C4Co4PbSr in I422, #97; DFT (PBEsol); unit cell volume (Z = 2): 307.8 Å³; volume per atom: 15.39 Å³
Ag2Cd2LaP4Sc in P3m1, #156; HSE06 hybrid DFT; unit-cell volume (Z = 2): 418.3 Å³; volume per atom: 20.91 Å³
PbTiOF4 in Pbcm; r2SCAN+rVV10; unit cell volume: 365.4 Å³; number of formula units Z: 4
CsRbCd2P2 in P-3m1; DFT (PBEsol); volume of the unit cell: 182.7 Å³; number of atoms in the cell: 6